Simulation summary

Crystal & Symmetry & Case & Method & Remark & Result \\
\hline
Au2YBa & P4/mmm, tetragonal & - & r2SCAN meta-GGA & metallic, and in good metals electrons carry most of the heat & electronic thermal conductivity by Wiedemann Franz at 300 K 24 W/(m K); bulk over shear modulus 2.73; longitudinal sound speed 2.97 km/s; transverse sound speed 1.47 km/s; mean sound speed 1.65 km/s; Debye temperature 164 K; minimum lattice thermal conductivity 0.37 W/(m K) \\
CdZn2BeSeTe3 & Pm, monoclinic & at 2 gigapascals & GGA-PBEsol & - & lowest optical phonon at the zone centre (negative if imaginary) 31.70 cm⁻¹ \\
GaCuTeSe & Cc, monoclinic & - & r2SCAN+rVV10 & - & band centre from the valence band top (filled shells, Te 5s) -11.84 eV; electrons per atom (filled shells, Te 5p) 4.4; band centre from the valence band top (filled shells, Te 5p) -3.35 eV; electrons per atom (filled shells, Se 4p) 4.6; band centre from the valence band top (filled shells, Se 4p) -4.03 eV \\
TaN (100)/Sb2Te3 monolayer & - & - & r2SCAN+rVV10 & the sheet didn't stay whole & work function of the contact 3.09 eV \\
IrNi2Ba2 & R-3m, rhombohedral & - & r2SCAN+rVV10 & - & colour CIELAB (L*) 74; colour CIELAB (a*) 3; colour CIELAB (b*) -3; colour CIELAB (C*) 4 \\
SnHfSrS5 & C2/c, monoclinic & - & r2SCAN meta-GGA & - & net moment 0.00 μB/atom \\
BaTi4O9 & Pmmn & Ta on Ti's site, site 4e at 0.25 0.63 0.25, in the growth that favours it most & r2SCAN with HSE06 band edges & further charges may be stable & formation energy with Fermi level at valence band top (charge +1) -3.55 eV \\
TiLaGe3 & P63/mmc, hexagonal & - & r2SCAN meta-GGA & - & rms displacement at 298 K (La, c) 0.083 Å; rms displacement at 298 K (La, perpendicular to c) 0.077 Å; rms displacement at 298 K (Ti, c) 0.066 Å; rms displacement at 298 K (Ti, perpendicular to c) 0.068 Å; rms displacement at 298 K (Ge, c) 0.086 Å; rms displacement at 298 K (Ge, perpendicular to c) 0.073 Å \\
AlGa2Cu2Ba & Cmcm, orthorhombic & - & r2SCAN meta-GGA & - & interband ε2 (0.5 eV) 35; interband ε2 (0.75 eV) 21; interband ε2 (1 eV) 30; interband ε2 (1.25 eV) 39; interband ε2 (1.5 eV) 32; interband ε2 (2 eV) 26 \\
GaMg & I41/a, tetragonal & - & r2SCAN meta-GGA & - & density 4.12 g/cm³; energy above competing phases 8 meV/atom; cohesive energy 2.44 eV/atom; states at Fermi level 0.31 per eV per atom \\
a-Al42.86N14.29O42.86 & - & O vacancy & HSE06 hybrid DFT & this method failed its lab check in oxides; a learned potential made the glass; often metastable & standard deviation over sites of the transition level above valence band (0/-1) 0.44 eV; standard deviation over sites of the transition level above valence band (-1/-2) 0.30 eV; standard deviation over sites of the transition level above valence band (0/-2) 0.31 eV \\
Y2HfTi3Ir4 & C222 & +0.8% uniaxial strain along [100] & r2SCAN meta-GGA & - & density of states within about 0.2 eV of the Fermi level 0.940 states/eV per atom; energy relative to the unstrained cell 0.458 meV/atom; uniaxial stress, positive in tension 1.071 GPa \\